| Crystal | Space group | Method | Calculated electronic band gap [eV] |
|---|---|---|---|
| La₂SrSi₂ | P4/mbm | r2SCAN | 0.00 |